DFT results

Calculations on SrCaMn2O6 (I-42m) with HSE yield a calculated Eg of 2.1 eV.